Within PBEsol, AuCu3-type YTl3 in Pm-3m is found to have a cell volume V (Z = 1) of 102.3 Å³.

Within HISS, PtAuBi3 in P21/m is found to have a cell volume V of 257.8 Å³ and a number of formula units Z of 2.

Within r2SCAN, Ca2Rh3Ga in R-3m is found to have a cell volume V (hexagonal axes, Z = 3) of 318.2 Å³.

La2HgCuSb4 in P-4m2 was studied in PET-MAD-S 1.6 (machine-learned potential), where its cell volume V equals 212.1 Å³ and its number of formula units Z equals 1.

Within r2SCAN, Na3FeO2 in Fmmm is found to have a cell volume V (Z = 8) of 837.6 Å³ and a volume per atom of 17.45 Å³.

Within PBEsol, GeSiC2 in P3m1 is found to have a cell volume V of 44.41 Å³ and a number of formula units Z of 1.

hafnium silicate in Cmmm was studied in PBEsol, where its cell volume V equals 121.8 Å³ and its number of atoms in the cell equals 12.

Within PBEsol, TiTaCo6 in P4/mmm is found to have a cell volume V of 89.89 Å³ and a number of atoms in the cell of 8.